Q: What does optB88-vdW give for the V<sub>Zn</sub><sup>×</sup> defect (site 5 of 5) in Zn<sub>5</sub>Se<sub>3</sub>Te<sub>2</sub> (R3m) (40-site supercell, all Δμ = 0 relative to the elemental phases) (remark: doubtful: it includes the strain energy of another functional's geometry)?
A: The energy of formation is 2.30 eV.

Q: What does DFT-r2SCAN give for Ni4Au2Si7 (C2/m)?
A: The magnetic moment is 0.00 μB per atom.